When KPF6 (space group R-3) (+5.4% shear, axes [0001] and [11-20]) is calculated with r²SCAN, the me* is 0.60 m₀.
When AgNiF3 (space group R-3c) is calculated with r2SCAN+U shifted to the HSE06 gap, the direct absorption edge (α = 1 μm⁻¹) is 4.64 eV, the computed onset–gap separation (E_onset − E_gap) is 0.64 eV, the direct absorption edge (α = 10 μm⁻¹) is 6.17 eV, the α at 589 nm (direct transitions only) is 0.00 per μm and the theoretical maximum power conversion efficiency of a 0.5 μm thick solar cell from direct absorption is 0.0 %.
When ordered VSe0.5S1.5 (space group Pm) is calculated with r2SCAN+rVV10, the elastic constant C11 is 97.2 GPa, the elastic constant C12 is 49.5 GPa, the elastic constant C13 is 26.4 GPa, the elastic constant C22 is 138 GPa, the elastic constant C23 is 15.1 GPa and the elastic constant C33 is 38.1 GPa.
We ran r²SCAN on CaMoRuP2 (space group I-4m2) and found that its mean Ca Bader volume is 13.0 Å3, its mean Mo Bader volume is 16.2 Å3, its mean Ru Bader volume is 18.1 Å3 and its mean P Bader volume is 18.3 Å3.
When tetragonal CsTcO4 is calculated with r²SCAN, the crystallographic density Dx is 3.83 g/cc.
We ran r²SCAN on substitutional S on the Si site at the TiSi(111)/Si(001) interface (1.12×10¹⁴/cm²) (remark: a lone dopant may differ; an idealized interface; this method failed its lab check) and found that its energy at the Si site in the second atomic layer of TiSi relative to the main interface site is 0.00 eV and its energy at the Si site in bulk TiSi relative to the main interface site is 1.12 eV.
We ran r²SCAN on Sr2PdSnO6 (space group P21/c) and found that its bulk modulus K is 159 GPa.
We ran r2SCAN+U+rVV10 on FeMoCl6 (space group P-31m) and found that its average volume per atom is 24.8 Å^3/atom.
We ran r²SCAN on Ca4PtAu (space group P4/mmm) and found that its ħω_p (intraband, unscreened) is 3.37 eV, its lowest plasmon energy is 3.32 eV, its width of the transparent region above the plasmon frequency is 0.00 eV, its plasmonic figure of merit −ε′/ε″ at 633 nm is 0.72, its solar absorptance αs (opaque) is 38 % and its luminous transmittance of a 10 nm thick film is 39 %.
When Rh3In2Sn2 (space group R-3m) is calculated with r²SCAN, the spectral reflectance R(λ) at 450 nm is 45 %, the spectral reflectance R(λ) at 550 nm is 46 %, the spectral reflectance R(λ) at 633 nm is 55 % and the spectral reflectance R(λ) at 650 nm is 56 %.
When LiAlBr4 (space group P-42c) is calculated with r2SCAN+rVV10, the E_hull is 7 meV atom⁻¹, the energy of cohesion is 3.31 eV/atom and the crystallographic density Dx is 3.28 g/cc.
When TiTaMnNi (space group F-43m) is calculated with HSE06 (remark: doubtful: a missing or small moment may come from starting with too little spin, or none; without LO-TO splitting), the maximum zone-center phonon frequency (no LO-TO splitting) is 267 cm^-1.
When CsPtWO6 (space group Imma) is calculated with r²SCAN, the magnitude of the Pt spin magnetic moment with spin-orbit coupling is 0.05 μB and the total spin magnetic moment with spin-orbit coupling is 0.04 μB per formula unit.
We ran r2SCAN + spin-orbit coupling on Fe3Sn (space group Pm-3m) and found that its mL(Fe) with spins along the a direction is 0.057 μB.
We ran r²SCAN on Ca2ScAg2 (space group P4/mbm) (remark: metallic, and in good metals electrons carry most of the heat) and found that its K/G is 2.42, its vl is 4.04 km/s, its sound velocity vT (shear mode) is 2.08 km/s, its mean sound velocity vm is 2.33 km/s, its Debye temperature is 234 K and its minimum lattice thermal conductivity κ_min is 0.52 W/(m K).
We ran r2SCAN + spin-orbit coupling on hole transport in Hf3GeO8 (space group P-43m) (remark: The holes are so heavy that they may hop rather than move in bands, which the calculation assumes) and found that its Seebeck coefficient at 900 K and a carrier concentration of 1e+18 cm⁻³ is 911 μV/K, its Seebeck coefficient at 900 K and a carrier concentration of 1e+19 cm⁻³ is 713 μV/K, its Seebeck coefficient at 900 K and a carrier concentration of 1e+20 cm⁻³ is 514 μV/K and its Seebeck coefficient at 900 K and a carrier concentration of 1e+21 cm⁻³ is 314 μV/K.
We ran r2SCAN+rVV10 on KPrGeS4 (space group P21) and found that its Ge–S nearest-neighbor distance is 2.18 Å, its Pr–S nearest-neighbor distance is 2.89 Å and its K–S nearest-neighbor distance is 3.20 Å.
We ran SCAN on C14 Mo2Co3Si and found that its N(E) within ~0.4 eV of EF is 1.063 states/eV per atom.
When Ca2YIn3 (space group P4/mmm) is calculated with r²SCAN, the yttrium 4d occupation number per atom is 2.1, the normalized first moment of the occupied Y 4d projected density of states about EF is -1.98 eV, the indium 5s occupation number per atom is 1.4, the normalized first moment of the occupied In 5s projected density of states about EF is -5.48 eV, the indium 5p occupation number per atom is 2.6 and the normalized first moment of the occupied In 5p projected density of states about EF is -1.78 eV.
We ran r²SCAN on AuRhSe2 (space group P63/mmc) (+6.75% shear, axes [0001] and [11-20]) and found that its computed smallest direct gap is 0.857 eV.
When Ca2MgIr3Si4 (space group P-4m2) is calculated with r²SCAN, the computed band gap is 0.00 eV.
We ran r2SCAN+rVV10 on an isolated Sn solute atom in Pt2Te3 (space group R-3m) (remark: it replaces Te; with a chemical potential of -0.52 eV for the replaced atom) and found that its dissolution energy from the elemental solute is -0.43 eV.
When TlEuMo2O8 (space group Pbcn) is calculated with HSE06, the computed min. direct gap is 2.69 eV.
When Ca2AgCuF8 (space group P-1) is calculated with r2SCAN+U, the magnetic moment on the silver atom is 0.58 μB and the magnetic moment on the copper atom is -0.79 μB.